Computed values

* Ti₄Ag in I4/mmm: DFT-PBEsol unit cell volume 165.7 Å³, number of atoms in the cell 10
* CaAg₂O₂ in P4₁2₁2: DFT-HSE06 unit cell volume (Z = 4) 349.4 Å³
* ordered Si₀.₅Sn₀.₅ in P6₃mc: optB88-vdW unit cell volume (4 atoms) 114.3 Å³
* ZnMn4S2Te3 in R3m: DFT-r2SCAN unit cell volume (hexagonal axes, Z = 3) 819.8 Å³
* Sc₂SnSb in Cmcm: OFR2 unit cell volume 385.6 Å³, number of atoms in the cell 16
* Ta₃Ru in Immm: DFT-HSE06 unit cell volume (8 atoms) 133.8 Å³
* Na₂MgCl₄ in Pbam: DFT-r2SCAN unit cell volume 310.5 Å³, number of atoms in the cell 14
* CsBiGeS₄ in P2₁/c: DFT-HSE06 unit cell volume 855.4 Å³, number of formula units Z 4, volume per atom 30.55 Å³
* Ca2CoSi2O7 in P-421m: DFT-r2SCAN unit cell volume (24 atoms) 305.5 Å³
* CrMoO₆ in P42₁2: SevenNet-0 (machine-learned potential) unit cell volume (16 atoms) 237.6 Å³
* Ni₁₀Al₂SeS₃ in Amm2: rev-vdW-DF2 unit cell volume (32 atoms) 441.3 Å³, volume per atom 13.79 Å³
* KScSe₂ in R3̄m: DFT-r2SCAN unit cell volume (hexagonal axes, 12 atoms) 313.3 Å³
* TiRu₂IrAl₂ in Cmmm: DFT-HSE06 unit cell volume (12 atoms) 162.7 Å³
* Li₂Ba₃H₄OCl₂ in I4/mmm: DFT-r2SCAN unit cell volume (24 atoms) 429.1 Å³
* SnGeSSe in Pmmn: PET-OMat-S (machine-learned potential) unit cell volume 198.1 Å³, number of atoms in the cell 8
* LiZrNbAg in Pmm2: DFT-PBE unit cell volume 146.4 Å³, number of formula units Z 2
* AgCr2O4 in Fd-3m: DFT-r2SCAN unit cell volume 629.4 Å³, number of formula units Z 8
* Sn₂Ge₅Si in Pmm2: vdW-DF2 unit cell volume 236.9 Å³, number of formula units Z 1
* Sc2Mg6N in P-3m1: DFT-r2SCAN unit cell volume 184.2 Å³, number of atoms in the cell 9
* Ca2MgMoO6 in P21/c: DFT-r2SCAN unit cell volume (20 atoms) 229.8 Å³
* Ba3InS4Cl in I4/mcm: SCAN unit cell volume 1018 Å³, number of formula units Z 4
* Nb₆As₅P in C2: DFT-r2SCAN unit cell volume (Z = 2) 419.1 Å³, volume per atom 17.46 Å³
* CdMg₃ZnSTe₄ in Cm: DFT-PBEsol unit cell volume 602.7 Å³, number of formula units Z 2
* CdZn₃Te₄ in P4̄3m: PET-OMat-S (machine-learned potential) unit cell volume 249.4 Å³, number of formula units Z 1
* monoclinic FeNbO₄ in P2/c: DFT-r2SCAN (remark: not the ground state) unit cell volume 130.8 Å³, number of formula units Z 2
* Y₃Sc₂Ga₃O₁₂ garnet: DFT-r2SCAN unit cell volume 1944 Å³, number of atoms in the cell 160
* CeCoIn₅ in P4/mmm: HSEsol unit cell volume 160.0 Å³, number of formula units Z 1
* Ni3FeS4 in I-42m: DFT-PBEsol unit cell volume 242.3 Å³, number of formula units Z 2
* Rh₂PdZn₃ in P4/mmm: HSE12s unit cell volume 81.55 Å³, number of atoms in the cell 6
* KCuZrS₃ in Cmcm: DFT-r2SCAN unit cell volume 519.4 Å³, number of atoms in the cell 24
* CoSbSe in Pmn2₁: r2SCAN+rVV10 unit cell volume 110.0 Å³, number of formula units Z 2
* HfScTa₄ in F4̄3m: DFT-HSE06 unit cell volume 487.8 Å³, number of formula units Z 4